DFT results

1. FeP2O7 (space group P21): hybrid DFT (HSE06) high-frequency relative permittivity 6.44, index of refraction 2.54, birefringence magnitude 0.966, electronic zero-frequency reflectivity R(0) 0.189, clamped-ion polarisability 20.9 Å³ per formula unit
2. YNi4Pd8 (space group I4/mmm, no. 139): DFT (r2SCAN) log-log slope of magnetic moment versus volume 0.71, hydrostatic bulk modulus 166 GPa
3. Ti4VB4C3 (space group P-3m1, no. 164): DFT (r2SCAN) mean atomic volume 9.1 Å³ per atom
4. Ba2Ca3InAl5 (space group P-6m2, no. 187): DFT (r2SCAN) D(EF) 0.52 per eV per atom